Simulation summary

At the PET-OMat-S (machine-learned potential) level, InGaAlN3 (P63mc) shows a volume of the unit cell of 153.0 Å³ and a number of formula units Z of 2.
According to PBEsol+D3, tetragonal LaAgOSe (No. 129) has a volume of the unit cell (8 atoms) of 151.4 Å³.
At the r2SCAN+rVV10 level, MgScHfFe (P4mm) shows a volume of the unit cell of 76.33 Å³ and a number of formula units Z of 1.
At the r2SCAN+rVV10 level, monoclinic C12H9BrO (No. 9) shows a volume of the unit cell of 970.6 Å³ and a number of formula units Z of 4.
At the SevenNet-l3i5 (machine-learned potential) level, orthorhombic titanium tantalum oxide (TiTaO4) (No. 65) shows a volume of the unit cell of 137.6 Å³ and a number of atoms in the cell of 12.
At the HSE06+D3 level, monoclinic MgGe4S2 (No. 10) shows a volume of the unit cell of 312.6 Å³ and a number of formula units Z of 2.
At the r²SCAN level, Ta3Nb4Co6 (R-3m) shows a volume of the unit cell (hexagonal axes) of 556.1 Å³ and a number of formula units Z of 3.
At the PBEsol+D3 level, hexagonal indium gallium aluminum selenide (In2GaAlSe6) (No. 187) shows a volume of the unit cell of 244.1 Å³ and a number of formula units Z of 1.
At the r²SCAN level, B2NP (I-42d) shows a volume of the unit cell (16 atoms) of 137.6 Å³.
According to GGA-PBEsol, hexagonal tungsten titanium carbide (WTiC2) (No. 187) has a volume of the unit cell of 41.40 Å³, a number of formula units Z of 1 and a volume per atom of 10.35 Å³.
At the SevenNet-0 (machine-learned potential) level, ilmenite CdSnO3 (R-3) shows a volume of the unit cell (hexagonal axes, 30 atoms) of 407.9 Å³ and a volume per atom of 13.60 Å³.
At the GGA-PBE level, orthorhombic LaSn4 intermetallic (No. 63) shows a volume of the unit cell (20 atoms) of 579.6 Å³ and a volume per atom of 28.98 Å³.
According to r2SCAN+rVV10, orthorhombic Cu2MgSiS4 (No. 31) has a volume of the unit cell of 294.4 Å³, a number of formula units Z of 2 and a volume per atom of 18.40 Å³.
According to PET-OMat-S (machine-learned potential), orthorhombic SrLi2Pt intermetallic (No. 63) has a volume of the unit cell of 367.2 Å³ and a number of atoms in the cell of 16.
According to r²SCAN, monoclinic InGaAl2N3As (No. 8) has a volume of the unit cell (Z = 2) of 227.2 Å³.
At the RPBE level, trigonal NiAs2Se6 (No. 162) shows a volume of the unit cell (9 atoms) of 209.2 Å³.
According to r²SCAN, Ti3Ni5B2 (P4/mbm) has a volume of the unit cell of 220.4 Å³ and a number of formula units Z of 2.
At the r²SCAN level, trigonal AuCuCoSn intermetallic (No. 156) shows a volume of the unit cell of 67.94 Å³ and a number of formula units Z of 1.
According to GGA-PBEsol, monoclinic lanthanum yttrium aluminum oxide (LaY5Al2O12) (No. 8) has a volume of the unit cell of 528.6 Å³ and a number of atoms in the cell of 40.
According to AM05, HoRh (Pm-3m) has a volume of the unit cell (2 atoms) of 37.76 Å³ and a volume per atom of 18.88 Å³.
At the PET-OMat-S (machine-learned potential) level, monoclinic ordered Cd0.75Zn0.25Se (No. 7) shows a volume of the unit cell (16 atoms) of 451.6 Å³.
According to r²SCAN, hexagonal Pu2ZnGa3 intermetallic (No. 191) has a volume of the unit cell (12 atoms) of 243.7 Å³ and a volume per atom of 20.31 Å³.
According to LAK, monoclinic lead cadmium tin telluride (PbCdSn2Te4) (No. 10) has a volume of the unit cell of 275.8 Å³ and a number of atoms in the cell of 8.
At the r²SCAN level, NiMnSe2 (Pna21) shows a volume of the unit cell (Z = 4) of 356.3 Å³.
According to r²SCAN, hexagonal NiCN2 (No. 187) has a volume of the unit cell (8 atoms) of 78.89 Å³ and a volume per atom of 9.861 Å³.
At the r2SCAN+rVV10 level, trigonal BaLa2Co intermetallic (No. 164) shows a volume of the unit cell of 143.5 Å³ and a number of formula units Z of 1.
According to MACE-MPA-0 (machine-learned potential), tetragonal ordered K0.5Rb0.5SrBi (No. 99) has a volume of the unit cell of 274.9 Å³ and a number of atoms in the cell of 6.
At the SevenNet-0 (machine-learned potential) level, orthorhombic Ca2CdTe2S (No. 71) shows a volume of the unit cell of 347.6 Å³ and a number of formula units Z of 2.
According to HSE06+D3, tetragonal Ga2BrF (No. 119) has a volume of the unit cell (Z = 2) of 216.0 Å³.
According to r2SCAN+rVV10, rhombohedral Lu2CCl2 (No. 166) has a volume of the unit cell (hexagonal axes) of 300.3 Å³ and a number of formula units Z of 3.
According to r²SCAN, tetragonal cobalt tungsten silicide (Co2WSi3) (No. 115) has a volume of the unit cell (Z = 1) of 80.38 Å³.
According to r²SCAN, SrSi6N8 (Imm2) has a volume of the unit cell of 352.2 Å³ and a number of formula units Z of 2.